Computed values

Crystal, Space group, Method, Result
GaAlF₆, No. 148, r2SCAN+rVV10, "unit cell volume (hexagonal axes, 24 atoms) 257.5 Å³"
Co₅Si, No. 65, PET-OMat-S (machine-learned potential), volume of the conventional unit cell 128.3 Å³; number of formula units Z 2